DFT results

* Hg₂K [#74]: r²SCAN plasma frequency 4.15 eV, rms Fermi velocity 6.12 ×10⁵ m/s, resistivity times mean free path 19.0 ×10⁻¹⁶ Ω m², lowest plasma frequency 3.76 eV, highest plasma frequency 4.51 eV, resistivity times mean free path along best axis 16.4 ×10⁻¹⁶ Ω m²
* TaCuSn2 [P4/nmm]: r²SCAN plasma frequency 1.75 eV, rms Fermi velocity 2.71 ×10⁵ m/s, resistivity times mean free path 51.3 ×10⁻¹⁶ Ω m², lowest plasma frequency 1.30 eV, highest plasma frequency 1.94 eV, resistivity times mean free path along best axis 43.0 ×10⁻¹⁶ Ω m²
* BiCa₂Ba₂SbN [#107]: r2SCAN+rVV10 plasma frequency 2.29 eV, rms Fermi velocity 3.63 ×10⁵ m/s, resistivity times mean free path 35.7 ×10⁻¹⁶ Ω m², lowest plasma frequency 1.98 eV, highest plasma frequency 2.43 eV, resistivity times mean free path along best axis 32.6 ×10⁻¹⁶ Ω m²
* Ga₂Zn₂YLa [#156]: r²SCAN plasma frequency 2.14 eV, rms Fermi velocity 5.14 ×10⁵ m/s, resistivity times mean free path 58.8 ×10⁻¹⁶ Ω m², lowest plasma frequency 1.13 eV, highest plasma frequency 2.49 eV, resistivity times mean free path along best axis 44.8 ×10⁻¹⁶ Ω m²
* V2MoIn [P4/mmm]: r²SCAN plasma frequency 1.88 eV, rms Fermi velocity 2.55 ×10⁵ m/s, resistivity times mean free path 41.1 ×10⁻¹⁶ Ω m², lowest plasma frequency 1.32 eV, highest plasma frequency 2.10 eV, resistivity times mean free path along best axis 33.5 ×10⁻¹⁶ Ω m²
* Sc3Zr3CuTe2 [P-62m]: r²SCAN plasma frequency 2.52 eV, rms Fermi velocity 2.38 ×10⁵ m/s, resistivity times mean free path 20.2 ×10⁻¹⁶ Ω m², lowest plasma frequency 1.90 eV, highest plasma frequency 3.44 eV, resistivity times mean free path along best axis 11.0 ×10⁻¹⁶ Ω m²
* RhHfSc₂ [#63]: r²SCAN plasma frequency 2.79 eV, rms Fermi velocity 2.63 ×10⁵ m/s, resistivity times mean free path 17.4 ×10⁻¹⁶ Ω m², lowest plasma frequency 1.77 eV, highest plasma frequency 3.81 eV, resistivity times mean free path along best axis 9.83 ×10⁻¹⁶ Ω m²
* InPd₂SrGe [#129]: r²SCAN plasma frequency 4.92 eV, rms Fermi velocity 6.03 ×10⁵ m/s, resistivity times mean free path 12.9 ×10⁻¹⁶ Ω m², lowest plasma frequency 3.93 eV, highest plasma frequency 5.35 eV, resistivity times mean free path along best axis 10.8 ×10⁻¹⁶ Ω m²
* Al₇Ni₂Ca₃ [#166]: r²SCAN plasma frequency 4.22 eV, rms Fermi velocity 5.17 ×10⁵ m/s, resistivity times mean free path 15.0 ×10⁻¹⁶ Ω m², lowest plasma frequency 3.78 eV, highest plasma frequency 4.42 eV, resistivity times mean free path along best axis 13.9 ×10⁻¹⁶ Ω m²
* Zr₄AsN₂S [#187]: r²SCAN plasma frequency 4.30 eV, rms Fermi velocity 5.04 ×10⁵ m/s, resistivity times mean free path 15.1 ×10⁻¹⁶ Ω m², lowest plasma frequency 3.35 eV, highest plasma frequency 4.71 eV, resistivity times mean free path along best axis 12.5 ×10⁻¹⁶ Ω m²
* RhMnSi [#62]: r²SCAN plasma frequency 3.25 eV, rms Fermi velocity 4.62 ×10⁵ m/s, resistivity times mean free path 23.6 ×10⁻¹⁶ Ω m², lowest plasma frequency 3.05 eV, highest plasma frequency 3.50 eV, resistivity times mean free path along best axis 20.0 ×10⁻¹⁶ Ω m²
* Ir₆YCaB₄ [#47]: r²SCAN plasma frequency 3.54 eV, rms Fermi velocity 5.08 ×10⁵ m/s, resistivity times mean free path 22.8 ×10⁻¹⁶ Ω m², lowest plasma frequency 3.20 eV, highest plasma frequency 3.90 eV, resistivity times mean free path along best axis 20.6 ×10⁻¹⁶ Ω m²
* Rh₂MgSb [#139]: r²SCAN plasma frequency 5.46 eV, rms Fermi velocity 7.28 ×10⁵ m/s, resistivity times mean free path 13.3 ×10⁻¹⁶ Ω m², lowest plasma frequency 3.88 eV, highest plasma frequency 7.69 eV, resistivity times mean free path along best axis 7.01 ×10⁻¹⁶ Ω m²
* PdIrCa [#74]: r²SCAN plasma frequency 4.41 eV, rms Fermi velocity 5.38 ×10⁵ m/s, resistivity times mean free path 14.6 ×10⁻¹⁶ Ω m², lowest plasma frequency 3.27 eV, highest plasma frequency 5.92 eV, resistivity times mean free path along best axis 8.39 ×10⁻¹⁶ Ω m²
* Pd₁₂MgLa₃ [#123]: r²SCAN plasma frequency 3.65 eV, rms Fermi velocity 4.34 ×10⁵ m/s, resistivity times mean free path 19.6 ×10⁻¹⁶ Ω m², lowest plasma frequency 2.91 eV, highest plasma frequency 3.96 eV, resistivity times mean free path along best axis 16.2 ×10⁻¹⁶ Ω m²
* Bi₂PtY₆ [#189]: r2SCAN+rVV10 plasma frequency 2.18 eV, rms Fermi velocity 3.01 ×10⁵ m/s, resistivity times mean free path 33.8 ×10⁻¹⁶ Ω m², lowest plasma frequency 1.36 eV, highest plasma frequency 3.25 eV, resistivity times mean free path along best axis 16.4 ×10⁻¹⁶ Ω m²
* AuRh₈B₅ [#12]: r²SCAN plasma frequency 4.56 eV, rms Fermi velocity 4.70 ×10⁵ m/s, resistivity times mean free path 11.9 ×10⁻¹⁶ Ω m², lowest plasma frequency 3.87 eV, highest plasma frequency 5.26 eV, resistivity times mean free path along best axis 9.51 ×10⁻¹⁶ Ω m²
* ZnNi₈ [#139]: r²SCAN plasma frequency 5.63 eV, rms Fermi velocity 3.47 ×10⁵ m/s, resistivity times mean free path 7.84 ×10⁻¹⁶ Ω m², lowest plasma frequency 5.52 eV, highest plasma frequency 5.68 eV, resistivity times mean free path along best axis 7.83 ×10⁻¹⁶ Ω m²
* Sn₃La₅Br [#193]: r²SCAN plasma frequency 1.43 eV, rms Fermi velocity 2.42 ×10⁵ m/s, resistivity times mean free path 62.0 ×10⁻¹⁶ Ω m², lowest plasma frequency 1.11 eV, highest plasma frequency 1.93 eV, resistivity times mean free path along best axis 35.2 ×10⁻¹⁶ Ω m²
* HfTiMnRu [F-43m]: r²SCAN plasma frequency 4.86 eV, rms Fermi velocity 4.50 ×10⁵ m/s, resistivity times mean free path 10.6 ×10⁻¹⁶ Ω m², spin polarisation of current -25 %
* AgFe₄Ti₅ [#123]: r²SCAN plasma frequency 3.02 eV, rms Fermi velocity 3.06 ×10⁵ m/s, resistivity times mean free path 18.6 ×10⁻¹⁶ Ω m², lowest plasma frequency 0.66 eV, highest plasma frequency 3.67 eV, resistivity times mean free path along best axis 12.7 ×10⁻¹⁶ Ω m²
* Ga₂CuPt₄Mg [#166]: r²SCAN plasma frequency 6.42 eV, rms Fermi velocity 7.23 ×10⁵ m/s, resistivity times mean free path 8.98 ×10⁻¹⁶ Ω m², lowest plasma frequency 5.90 eV, highest plasma frequency 6.66 eV, resistivity times mean free path along best axis 8.44 ×10⁻¹⁶ Ω m²
* IrRhFe₄ [#12]: r²SCAN plasma frequency 5.58 eV, rms Fermi velocity 5.47 ×10⁵ m/s, resistivity times mean free path 10.7 ×10⁻¹⁶ Ω m², lowest plasma frequency 5.25 eV, highest plasma frequency 5.84 eV, resistivity times mean free path along best axis 9.51 ×10⁻¹⁶ Ω m²
* Al₉Fe₄ErSi₆ [#137]: r²SCAN plasma frequency 0.54 eV, rms Fermi velocity 2.04 ×10⁵ m/s, resistivity times mean free path 402 ×10⁻¹⁶ Ω m², lowest plasma frequency 0.51 eV, highest plasma frequency 0.59 eV, resistivity times mean free path along best axis 316 ×10⁻¹⁶ Ω m²
* Zn₅Rh₆Mg [#71]: r²SCAN plasma frequency 6.35 eV, rms Fermi velocity 6.65 ×10⁵ m/s, resistivity times mean free path 8.42 ×10⁻¹⁶ Ω m², lowest plasma frequency 6.24 eV, highest plasma frequency 6.55 eV, resistivity times mean free path along best axis 8.02 ×10⁻¹⁶ Ω m²
* NbRuAu [Cmcm]: r²SCAN plasma frequency 3.60 eV, rms Fermi velocity 4.38 ×10⁵ m/s, resistivity times mean free path 17.5 ×10⁻¹⁶ Ω m², lowest plasma frequency 2.06 eV, highest plasma frequency 4.43 eV, resistivity times mean free path along best axis 11.6 ×10⁻¹⁶ Ω m²
* BiZrHfSb [#164]: r2SCAN+rVV10 plasma frequency 2.29 eV, rms Fermi velocity 3.77 ×10⁵ m/s, resistivity times mean free path 37.8 ×10⁻¹⁶ Ω m², lowest plasma frequency 1.82 eV, highest plasma frequency 2.49 eV, resistivity times mean free path along best axis 32.8 ×10⁻¹⁶ Ω m²
* Pt₃MgSr₂Si₄ [#115]: r²SCAN plasma frequency 4.73 eV, rms Fermi velocity 6.43 ×10⁵ m/s, resistivity times mean free path 14.7 ×10⁻¹⁶ Ω m², lowest plasma frequency 3.40 eV, highest plasma frequency 5.27 eV, resistivity times mean free path along best axis 12.0 ×10⁻¹⁶ Ω m²
* ScFe6Ga6 [Immm]: r²SCAN plasma frequency 3.11 eV, rms Fermi velocity 3.60 ×10⁵ m/s, resistivity times mean free path 21.7 ×10⁻¹⁶ Ω m², lowest plasma frequency 2.49 eV, highest plasma frequency 3.97 eV, resistivity times mean free path along best axis 15.9 ×10⁻¹⁶ Ω m²
* SrLaCu4 [Pmmm]: r²SCAN plasma frequency 4.52 eV, rms Fermi velocity 5.04 ×10⁵ m/s, resistivity times mean free path 13.3 ×10⁻¹⁶ Ω m², lowest plasma frequency 3.91 eV, highest plasma frequency 4.97 eV, resistivity times mean free path along best axis 11.8 ×10⁻¹⁶ Ω m²
* Ga₂Pt₄ScY [#187]: r²SCAN plasma frequency 4.72 eV, rms Fermi velocity 5.57 ×10⁵ m/s, resistivity times mean free path 13.6 ×10⁻¹⁶ Ω m², lowest plasma frequency 3.53 eV, highest plasma frequency 5.21 eV, resistivity times mean free path along best axis 11.4 ×10⁻¹⁶ Ω m²
* Ti3TaN [Pm-3m]: r²SCAN plasma frequency 4.37 eV, rms Fermi velocity 4.51 ×10⁵ m/s, resistivity times mean free path 11.9 ×10⁻¹⁶ Ω m²